{"compound": "Cd3NiS4", "space_group": "Amm2, no. 38", "method": "DFT (PBE)", "cell volume (16 atoms) [Å³]": 379.3}
{"compound": "InGa2Y3N6", "space_group": "Amm2", "method": "r2SCAN meta-GGA", "cell volume (24 atoms) [Å³]": 358.8}
{"compound": "GaAl2Sb2As", "space_group": "Imm2, no. 44", "method": "PET-OMat-S (machine-learned potential)", "cell volume [Å³]": 335.2, "number of formula units Z": 2}
{"compound": "CdZnSSe", "space_group": "P3m1, no. 156", "method": "PBE+D4", "cell volume [Å³]": 96.76, "number of formula units Z": 1, "volume per atom [Å³]": 24.19}